DFT results

When CaYCu4 in F-43m is calculated with HSE06, the lowest zone-centre optic mode frequency (negative when imaginary) is 82.20 cm^-1.
When Cd4 S5 Sn1 in I4/mmm, No. 139 is calculated with PET-OMat-S (machine-learned potential), the lowest zone-centre optic mode frequency (negative when imaginary) is 38.68 cm^-1.
When LiPd2Sn in Fm-3m is calculated with HISS+SOC, the lowest zone-centre optic mode frequency (negative when imaginary) is 116.8 cm^-1.
We ran PBEsol on Ag1 Co2 Hf1 in P4/mmm, No. 123 (constrained to the HfCo$_2$Cu lattice) and found that its lowest zone-centre optic mode frequency (negative when imaginary) is 135.7 cm^-1.
We ran r2SCAN on HgZn8 in I4/mmm and found that its lowest zone-centre optic mode frequency (negative when imaginary) is 45.68 cm^-1.
When ordered ScAl$_{0.5}$Ga$_{0.5}$ in P4/mmm, No. 123 is calculated with SG4, the lowest zone-centre optic mode frequency (negative when imaginary) is 36.53 cm^-1.
When Co1 V2 in I4/mcm, No. 140 is calculated with HSE03, the lowest zone-centre optic mode frequency (negative when imaginary) is 147.6 cm^-1.
We ran PBEsol on Au1 Ba1 Cd1 Ge2 in I$\bar{4}$m2, No. 119 and found that its lowest zone-centre optic mode frequency (negative when imaginary) is 35.44 cm^-1, its basal-plane ρ$_e$-ph at 300 K is 26.02 μΩ-cm, its ρ$_{ph}$(300 K) along c is 22.44 μΩ-cm, its electron-phonon coupling constant λ is 0.439 and its electron mean free path λ (300 K) is 8.650 nm.